Simulation summary

[r2SCAN+rVV10] NbSn3Te5 (Amm2): conventional cell volume (90 atoms) = 2740 Å³, volume per atom = 30.45 Å³
[r2SCAN+U] MnP2O7 (Cmcm): conventional cell volume = 482.8 Å³, number of atoms in the cell = 40, volume per atom = 12.07 Å³
[r²SCAN] Hf3Ru4Zr (Fmmm): conventional cell volume = 1085 Å³, number of formula units Z = 8
[r2SCAN+D3(BJ)] AgAlMo3Ti3 (R3): conventional cell volume (hexagonal axes, Z = 3) = 375.1 Å³, volume per atom = 15.63 Å³
[r²SCAN] Fe2Rh5Pt5 (C2/m): conventional cell volume (Z = 2) = 341.3 Å³
[r²SCAN] Hf3SbN2 (P63/mmc): conventional cell volume (12 atoms) = 178.4 Å³
[GGA-PBE] Al2CdS4 (R3m): conventional cell volume (hexagonal axes) = 842.9 Å³, number of atoms in the cell = 42
[PBE+D3] full-Heusler Ni2SnZr: conventional cell volume = 243.2 Å³, number of formula units Z = 4, volume per atom = 15.20 Å³
[r²SCAN] Fe5V4Zn (P4/mmm): conventional cell volume = 125.5 Å³, number of formula units Z = 1, volume per atom = 12.55 Å³
[SevenNet-0 (machine-learned potential)] Mo2NiSi4Ti (Pm) (remark: doubtful: it relaxed to a cell whose proportions differ from the given one's by over 8%): conventional cell volume = 110.0 Å³, number of atoms in the cell = 8
[r²SCAN] AlH4ISr (C2/m): conventional cell volume = 514.6 Å³, number of formula units Z = 4, volume per atom = 18.38 Å³
[r2SCAN+D3(BJ)-ATM] AlB2N2P (I-4m2): conventional cell volume (Z = 2) = 111.6 Å³
[r²SCAN] L12 ZrAl3 (Pm-3m): conventional cell volume (Z = 1) = 68.07 Å³
[PET-OMAD-S (machine-learned potential)] Br6Cs2SbTl (Fm-3m): conventional cell volume = 1587 Å³, number of formula units Z = 4, volume per atom = 39.68 Å³
[AM05] Al3InP2Sb2 (Cmm2): conventional cell volume = 413.4 Å³, number of formula units Z = 2, volume per atom = 25.84 Å³
[r²SCAN] MgTi (Cmme): conventional cell volume (Z = 4) = 155.5 Å³
[LDA] Bi2MgSn (P4/mmm): conventional cell volume (Z = 1) = 106.6 Å³, volume per atom = 26.64 Å³
[PET-MAD-S 1.6+D3(BJ) (machine-learned potential)] BiCl (C2/m): conventional cell volume (Z = 8) = 508.2 Å³
[r²SCAN] AsGeLaNi2 (P4/nmm): conventional cell volume = 168.8 Å³, number of atoms in the cell = 10, volume per atom = 16.88 Å³
[GGA-PBEsol] BaMgCu (P-62m): conventional cell volume (Z = 3) = 244.9 Å³
[r²SCAN] BrCl3Cs2Cu (I4mm): conventional cell volume (14 atoms) = 439.7 Å³
[GGA-PBEsol] TiPtSi (Pnma): conventional cell volume (Z = 4) = 175.2 Å³
[r2SCAN+rVV10] Np2PuS6Tl2 (C2/m): conventional cell volume = 632.5 Å³, number of formula units Z = 2, volume per atom = 28.75 Å³
[r²SCAN] KIrHg3 (Pm-3m): conventional cell volume (5 atoms) = 145.3 Å³